DFT results

When amorphous (SiO2)0.621(Bi2O3)0.242(HfO2)0.137 is calculated with r²SCAN+rVV10 (remark: a learned potential made the glass), the vibrational entropy S_vib at room temperature is 2.45 k_B per atom and the phonon zero-point energy is 80.1 meV per atom.
We ran r²SCAN+rVV10 on amorphous (TiO2)0.817(Nb2O5)0.112(Bi2O3)0.071 (remark: a learned potential made the glass) and found that its vibrational entropy S_vib at room temperature is 2.25 k_B per atom and its phonon zero-point energy is 71.6 meV per atom.